We ran rSCAN on V6Ga2C in No. 123 and found that its calculated VBM–CBM gap is 0.00 eV.
We ran Boltzmann equation in r2SCAN+rVV10 on K3V5O14 in P-1 (temperature: 300) and found that its mean phonon thermal conductivity κph at 300 K calculated using r2SCAN with van der Waals corrections is 0.72 W/m·K, its 300 K lattice thermal conductivity (LTC) in the lowest-κ direction from r2SCAN Boltzmann transport calculations is 0.59 W/m·K, its lattice thermal conductivity anisotropy ratio κ_max/κ_min at 300 K (BTE, r2SCAN) is 1.45, its r2SCAN BTE mode-averaged phonon linewidth normalized by frequency at 300 K is 4.74 % and its wave-like tunneling fraction of the lattice thermal conductivity at 300 K from the Boltzmann transport equation with r2SCAN is 42.25 %.
When scheelite-type SrZnF4 is calculated with r²SCAN, the C11 is 101 GPa, the C12 is 59.6 GPa, the C13 is 45.4 GPa, the C33 is 94.5 GPa, the C44 is 22.5 GPa and the C66 is 20.0 GPa.
When the (100) surface plane of SrLa4Se5 in No. 139 (8.5 Å slab) is calculated with HSE, the calculated VBM–CBM gap is 0.00 eV.